First-principles data

When NaPSe₂ in R3̄m, rhombohedral is calculated with DFT-HSE06, the enthalpy of formation is -0.34 eV per atom.
We ran r²SCAN+U on Cs₂UI₂Br₄ in I4/mmm, tetragonal and found that its Cs 5p orbital occupancy per atom is 6.0, its occupied Cs 5p band center relative to the valence band maximum is -7.41 eV, its U 6d orbital occupancy per atom is 2.3, its U 5f orbital occupancy per atom is 2.8, its occupied U 5f band center relative to the valence band maximum is -0.66 eV and its I 5p orbital occupancy per atom is 5.4.
We ran PET-OMAD-S (machine-learned potential) on ScPd6Ge2 in P-62m and found that its polycrystalline shear modulus in the Voigt-Reuss-Hill approximation is 45.81 GPa, its isotropic Young's modulus in the Voigt–Reuss–Hill (VRH) scheme is 125.1 GPa, its elastic stiffness constant C11 is 228.5 GPa, its elastic stiffness constant C12 is 155.3 GPa, its elastic stiffness constant C13 is 123.6 GPa and its elastic stiffness constant C33 is 168.0 GPa.
When I-42d SiO2(001) on I4/mmm Sr4P2O(001) is calculated with r²SCAN+rVV10 with HSE06 band edges, the valence band step from Sr₄P₂O to SiO₂ is -5.55 eV and the conduction band step from Sr₄P₂O to SiO₂ is 0.37 eV.
We ran r²SCAN+rVV10 on Cs₃TeF in Pm3̄m, cubic and found that its principal component of the electric field gradient at the cesium site is -6.99 ×10²¹ V/m², its asymmetry parameter η of the Cs EFG tensor is 0.00, its absolute value of eQV_zz/h at the cesium nucleus is 0.580 MHz, its Cs NQR frequency ν_NQR (highest line) is 0.124 MHz, its principal component of the electric field gradient at the tellurium site is 0.00 ×10²¹ V/m² and its principal component of the electric field gradient at the fluorine site is 0.00 ×10²¹ V/m².
We ran r²SCAN with spin–orbit coupling on hole transport in SrCaMgAsP in Cmc2₁, orthorhombic and found that its thermopower at 900 K for a doping level of 1e+18 cm⁻³ is 655 uV/K, its thermopower at 900 K for a doping level of 1e+19 cm⁻³ is 458 uV/K, its thermopower at 900 K for a doping level of 1e+20 cm⁻³ is 270 uV/K and its thermopower at 900 K for a doping level of 1e+21 cm⁻³ is 119 uV/K.
We ran r²SCAN with spin–orbit coupling on MgIn2Se2S2 in R-3m and found that its intrinsic Seebeck coefficient at 900 K with DOS scattering is -846 uV/K.
When hexagonal WSe₂(0001) with a cubic ZnSe(110) overlayer is calculated with r²SCAN+rVV10, the interfacial work of separation is 0.241 J m-2, the shortest distance across the interface is 3.52 Å and the interfacial dipole energy is 0.0690 eV.